{"compound": "Mo3B2", "space_group": "P4/mbm", "method": "r2SCAN meta-GGA", "remark": "−1.15 eV on another face", "adsorption energy of H2O by r2SCAN [eV]": -0.80}